Computed values

| formula | symmetry | case | functional | remark | result |
|---|---|---|---|---|---|
| Ir3RuHf4 | I4/mmm | - | r²SCAN | - | states at Fermi level with spin-orbit coupling 0.49 per eV per atom; cohesive energy with spin-orbit coupling 7.11 eV/atom |
| NbScSr2O6 | C2/m | [001], [010] shear strain component = +3.6% | HSE | - | calculated smallest direct gap 4.599 eV |
| Ga3NiRh2Hf3 | P-62m | (10-10) slab, 18.4 Å thick film | PET-OMat-S (machine-learned potential) | - | surface energy 1.81 J/m² |
| MgNbGe | P4/nmm | - | r²SCAN | - | absorption of a small sphere in water (400 to 700 nm) 9.1 μm²/μm³; absorption of a small sphere in water (700 to 1350 nm) 5.7 μm²/μm³ |
| InOBr/MgAl2Se4 bilayer | - | - | r2SCAN+rVV10 with HSE06 band edges | - | electron barrier from the lower sheet into the upper -1.07 eV |
| AlCo2Si2 | P-3m1 | - | r²SCAN | - | mean linear thermal expansion (1000 K) 10.9 ppm/K; mean linear thermal expansion (1300 K) 11.0 ppm/K |
| half-Heusler CuMgSb | - | fixed MgRhSb cell | PET-OMat-S (machine-learned potential) | without LO-TO splitting | highest zone-center phonon 202 cm⁻¹ |
| WNb2ThO10 | Cmm2 | carriers: holes | HSE06 with spin-orbit coupling where it matters, at 300 K | - | density-of-states mass of the holes in HSE06 3.57 mₑ |
| Ca2PtO4 | Cmmm | at 300 K | r²SCAN | - | lattice thermal conductivity 23 W/(m K); isotopically pure lattice thermal conductivity 24 W/(m K); lattice thermal conductivity in 100 nm grains 14 W/(m K); lattice thermal diffusivity 10 mm²/s; isochoric heat capacity 2.25 MJ/(m³ K); heat capacity weighted anharmonic linewidth percent of frequency 1.0 |
| ordered SnS0.5Se1.5 | P3m1 | - | rev-vdW-DF2 | doubtful: it relaxed to a cell whose proportions differ from the given one's by over 8% | volume 24.3 Å³ per atom |
| HgPd5Sb | P4/mmm | (112) slab | r²SCAN | - | work function 4.81 eV |
| MgCd4SSe4 | R3m | - | PET-OMAD-S (machine-learned potential) | - | volume 27.0 Å³ per atom |
| Nb2Mn4O9 | P-3c1 | - | r2SCAN+U | - | hole mass (in the ab plane) 5.5 m_e; hole mass (along c) 47 m_e |
| GaCuMg6 | I4/mmm | - | r²SCAN | - | field gradient Vzz (Cu) 0.55 ×10²¹ V/m²; field gradient's asymmetry (Cu) 0.00; quadrupole coupling size (Cu) 2.92 MHz; highest NQR line (Cu) 1.46 MHz; field gradient Vzz (Ga) -0.42 ×10²¹ V/m²; field gradient's asymmetry (Ga) 0.00 |
| Sr2Cu4BiAs3 | P-4m2 | - | r²SCAN | - | mean interband ε2 from 800 to 2500 nm 16 |
| β-Si3N4 | P63/m | Ag on Si's site | r2SCAN with HSE06 band edges | - | zero phonon line (hole capture at charge -3) 3.43 eV; relaxation energy (hole capture at charge -3) 0.72 eV; mean phonon energy (hole capture at charge -3) 78 meV; lower bound on the Huang Rhys factor (hole capture at charge -3) 9.1; classical barrier to nonradiative capture (hole capture at charge -3) 2.57 eV; emission peak if radiative (hole capture at charge -3) 2.71 eV |